DFT results

Ag2GeS3 [Cmc21]; rVV10; volume of the conventional unit cell 556.6 Å³; number of formula units Z 4; volume per atom 23.19 Å³
CsLiPuCl₄ [P2₁/m]; r²SCAN+rVV10; volume of the conventional unit cell (14 atoms) 370.4 Å³
SbO₂(OH) [P2₁/c]; r2SCAN meta-GGA; volume of the conventional unit cell (20 atoms) 226.6 Å³
V2WFe2 [R-3m]; DFT (PBEsol); volume of the conventional unit cell (hexagonal axes) 186.4 Å³; number of formula units Z 3; volume per atom 12.42 Å³
LiGaO₂ [I4₁/amd]; rev-vdW-DF2; volume of the conventional unit cell (16 atoms) 144.0 Å³; volume per atom 9.002 Å³
IrCr₂PO₈ [Cmmm]; r2SCAN meta-GGA (remark: doubtful); volume of the conventional unit cell (24 atoms) 224.5 Å³; volume per atom 9.352 Å³
RbAgSb2S4 [C2]; r2SCAN meta-GGA; volume of the conventional unit cell (Z = 2) 491.4 Å³; volume per atom 30.71 Å³
LiScRhPt [F4̄3m]; LAK; volume of the conventional unit cell (16 atoms) 250.4 Å³; volume per atom 15.65 Å³
Ni3TeO6 [R3]; revTPSS; volume of the conventional unit cell (hexagonal axes, Z = 3) 311.7 Å³
cubic Laves phase LaAl₂; BEEF-vdW; volume of the conventional unit cell 538.8 Å³; number of formula units Z 8
FeNi₃B₂ [Fmm2]; HSE06 hybrid DFT (remark: not the ground state); volume of the conventional unit cell 212.6 Å³; number of formula units Z 4; volume per atom 8.857 Å³
BaAu₄Si [Cmcm]; r2SCAN meta-GGA; volume of the conventional unit cell 543.4 Å³; number of formula units Z 4; volume per atom 22.64 Å³